DFT results

We ran MACE-MPA-0 (machine-learned potential) on N3Ti4 (No. 65) and found that its unit cell volume (Z = 2) is 151.9 Å³.

We ran HSE06 on Be2Cd3SSe4 (I-4m2) and found that its unit cell volume is 459.7 Å³ and its number of atoms in the cell is 20.

When Ag2Zr3 (No. 139) is calculated with r2SCAN, the unit cell volume (Z = 2) is 206.1 Å³.

When K2N2Ti (No. 164) is calculated with HISS, the unit cell volume (Z = 1) is 92.53 Å³.